Simulation summary

1. RbNdTe2 in R-3m, at 300 K: r2SCAN+rVV10 size of cubic forces relative to harmonic forces in per cent for classical thermal motion 23, percent of heat-carrying phonon scattering due to four-phonon processes 12, off-diagonal contribution to lattice thermal conductivity in percent 3
2. CuMg14AlO16 in Pmmm, at 300 K: DFT-r2SCAN size of cubic forces relative to harmonic forces in per cent for classical thermal motion 13, percent of heat-carrying phonon scattering due to four-phonon processes 12
3. half-Heusler VRuSb in F-43m, at 300 K: DFT-r2SCAN size of cubic forces relative to harmonic forces in per cent for classical thermal motion 14, percent of heat-carrying phonon scattering due to four-phonon processes 6, off-diagonal contribution to lattice thermal conductivity in percent 0.00
4. La4N2Se3 in C2/c, at 600 K: r2SCAN+rVV10 size of cubic forces relative to harmonic forces in per cent for classical thermal motion 21, percent of heat-carrying phonon scattering due to four-phonon processes 13, off-diagonal contribution to lattice thermal conductivity in percent 21
5. AgZnPS4 in I-4, at 300 K: DFT-r2SCAN size of cubic forces relative to harmonic forces in per cent for classical thermal motion 18, percent of heat-carrying phonon scattering due to four-phonon processes 23, off-diagonal contribution to lattice thermal conductivity in percent 5
6. LiRhS2 in P-3m1, at 300 K: DFT-r2SCAN size of cubic forces relative to harmonic forces in per cent for classical thermal motion 17, percent of heat-carrying phonon scattering due to four-phonon processes 13, off-diagonal contribution to lattice thermal conductivity in percent 2
7. Y2CuB4O10 in P21/c, at 600 K: DFT-r2SCAN size of cubic forces relative to harmonic forces in per cent for classical thermal motion 16, percent of heat-carrying phonon scattering due to four-phonon processes 8, off-diagonal contribution to lattice thermal conductivity in percent 23
8. GdOBr in P4/nmm, at 300 K: r2SCAN+rVV10 size of cubic forces relative to harmonic forces in per cent for classical thermal motion 14, percent of heat-carrying phonon scattering due to four-phonon processes 11, off-diagonal contribution to lattice thermal conductivity in percent 1
9. Sr4RhNbO8 in Cmmm, at 300 K: DFT-r2SCAN size of cubic forces relative to harmonic forces in per cent for classical thermal motion 14, percent of heat-carrying phonon scattering due to four-phonon processes 20, off-diagonal contribution to lattice thermal conductivity in percent 14
10. SrMgV(PO4)2 in P-1, at 600 K: r2SCAN+U size of cubic forces relative to harmonic forces in per cent for classical thermal motion 19, percent of heat-carrying phonon scattering due to four-phonon processes 21, off-diagonal contribution to lattice thermal conductivity in percent 37
11. Zn3TeSe2 in Cc, at 300 K: r2SCAN+rVV10 size of cubic forces relative to harmonic forces in per cent for classical thermal motion 21, percent of heat-carrying phonon scattering due to four-phonon processes 15, off-diagonal contribution to lattice thermal conductivity in percent 2
12. Li5AlO4 in Pmmn, at 300 K: DFT-r2SCAN size of cubic forces relative to harmonic forces in per cent for classical thermal motion 19, percent of heat-carrying phonon scattering due to four-phonon processes 5, off-diagonal contribution to lattice thermal conductivity in percent 8
13. Bi2In3S7 in Cmc21, at 300 K: r2SCAN+rVV10 size of cubic forces relative to harmonic forces in per cent for classical thermal motion 23, percent of heat-carrying phonon scattering due to four-phonon processes 8, off-diagonal contribution to lattice thermal conductivity in percent 41
14. rhodochrosite (MnCO3) in R-3c, at 600 K: r2SCAN+U size of cubic forces relative to harmonic forces in per cent for classical thermal motion 18, percent of heat-carrying phonon scattering due to four-phonon processes 20, off-diagonal contribution to lattice thermal conductivity in percent 16
15. LaFe2SnO6 in P1, at 300 K: r2SCAN+U size of cubic forces relative to harmonic forces in per cent for classical thermal motion 16, percent of heat-carrying phonon scattering due to four-phonon processes 6, off-diagonal contribution to lattice thermal conductivity in percent 8
16. BaLaAgTe2S in Cmcm, at 600 K: r2SCAN+rVV10 size of cubic forces relative to harmonic forces in per cent for classical thermal motion 29, percent of heat-carrying phonon scattering due to four-phonon processes 16, off-diagonal contribution to lattice thermal conductivity in percent 14